{"formula": "monoclinic Cs2TlInI4", "sg": "P2/m, monoclinic", "xc": "DFT-HSE06", "calculated band gap E_g [eV]": 3.16}
{"formula": "Ca2NbN3", "sg": "Cmc21", "case": "at 300 K", "xc": "DFT-r2SCAN", "phononic part of the thermal conductivity for heat flow along the crystallographic a axis [W m⁻¹ K⁻¹]": 13, "κ_L,b [W m⁻¹ K⁻¹]": 15, "c-axis phonon thermal conductivity k_ph [W m⁻¹ K⁻¹]": 22}
{"formula": "orthorhombic SrCa2SSe2", "sg": "Immm, orthorhombic", "case": "ε_biax = -3.6% in the (001) plane, all other strains zero", "xc": "DFT-HSE06", "remark": "without LO-TO splitting", "highest phonon wavenumber at q = 0 (without LO–TO splitting) [1/cm]": 268}
{"formula": "cubic BaGeF6", "sg": "Fm-3m, cubic", "xc": "PET-MAD-S 1.6 (machine-learned potential)", "softest optical mode frequency at q = 0 (negative if unstable) [1/cm]": -33.85}